DFT results

## Os3As2 in P-3m1, +1.5% shear strain between [0001] and [11-20]
MS-B86bl results
density of states within about 0.2 eV of the Fermi level: 0.697 states/eV per atom
energy relative to the unstrained cell: 0.988 meV/atom
shear stress: 1.379 GPa